PBE run on double perovskite Ba2CaIrO6 (remark: other calculations of this phase find no net moment) finished: magnetic moment = 2.83 μB per formula unit
revPBE run on HfV3O8 (Cm, No. 8) (remark: another spin order may be lower) finished: magnetic moment = 3.0 μB per formula unit
PBE0 run on MoBr3 (Pmmn, No. 59) (remark: in its own antiferromagnetic order) finished: magnetic moment = 0.00 μB per formula unit
HSE06 run on EuSnN2 (P3m1, No. 156) (remark: another spin order may be lower) finished: magnetic moment = 6.61 μB per formula unit
r2SCAN+rVV10 run on Na5Ir8B8 (I4/mmm) finished: magnetic moment = 0.00 μB per formula unit
r2SCAN+rVV10 run on MgCr2As2 (P42/nmc, No. 137) finished: magnetic moment = 0.00 μB per formula unit
r2SCAN+U run on Sr2ZrMoO6 (P21/c, No. 14) finished: magnetic moment = 0.00 μB per formula unit
PBEsol run on Y2CoTiO6 (Fm-3m, No. 225) (remark: another spin order may be lower) finished: magnetic moment = 0.84 μB per formula unit
r2SCAN run on Ca3Fe2B4C4AsP (Aea2, No. 41) finished: magnetic moment = 0.00 μB per formula unit
rev-vdW-DF2 run on Sn4SF6 (R3, No. 146) finished: magnetic moment = 0.00 μB per formula unit
r2SCAN+rVV10 run on TiNbSe4 (P2/m, No. 10) finished: magnetic moment = 0.00 μB per formula unit
r2SCAN run on Ni2AuZn (C2/m, No. 12) (remark: another spin order may be lower) finished: magnetic moment = 0.72 μB per formula unit